DFT results

With BLYP, we obtain for CuRu (space group P4mm, #99) a conventional cell volume (6 atoms) of 83.08 Å³.
Calculations on IPZn$_2$ (space group I$\bar{4}$2d, #122) with r2SCAN yield a unit cell volume of 410.9 Å³ and a number of formula units Z of 4.
Calculations on Cu$_6$Pt (space group C2/m, #12) with MEAM (force field) yield a unit-cell volume (Z = 2) of 173.0 Å³.
Calculations on Cl$_6$KNa$_2$Sb (space group P4/m, #83) with PBE+D3(BJ) yield a cell volume (10 atoms) of 308.1 Å³.
With PBE, we obtain for CuNaSe (space group P4/nmm, #129) a volume of the conventional unit cell (Z = 2) of 116.3 Å³.
Calculations on hexagonal close-packed Tc with LDA yield a unit cell volume of 27.54 Å³ and a number of atoms in the cell of 2.
Calculations on CoFe$_6$Ni$_2$Pd$_3$ (space group C2/m, #12) with PBEsol yield a unit-cell volume (Z = 2) of 289.4 Å³.
With r2SCAN, we obtain for Fe2GeSi (space group P21) a unit cell volume (8 atoms) of 94.96 Å³.
With r2SCAN+U, we obtain for NiO$_2$Pd (space group Pmmm, #47) a unit cell volume (4 atoms) of 44.48 Å³.
Calculations on Zr2Pt2PbSi (space group R3m) with r2SCAN yield a unit cell volume (hexagonal axes, 18 atoms) of 373.8 Å³.
With LDA, we obtain for zinc-blende HgSe (space group F$\bar{4}$3m, #216) a volume of the conventional unit cell (Z = 4) of 225.2 Å³.
With PET-MAD-S 1.6+D3(BJ) (machine-learned potential), we obtain for AlHgIS (space group P3m1, #156) a cell volume (4 atoms) of 116.5 Å³ and a volume per atom of 29.12 Å³.
Calculations on C3PO2 (space group P1) with r2SCAN yield a unit-cell volume of 145.4 Å³ and a number of atoms in the cell of 12.
With LDA, we obtain for Nb3N4 (space group P-6m2) a volume of the conventional unit cell of 71.75 Å³ and a number of formula units Z of 1.
Calculations on Ag$_2$CdSc (space group Fm$\bar{3}$m, #225) with RPBE yield a cell volume V (16 atoms) of 322.3 Å³ and a volume per atom of 20.14 Å³.
With PBEsol, we obtain for In (space group Im-3m) a unit cell volume (2 atoms) of 51.65 Å³ and a volume per atom of 25.82 Å³.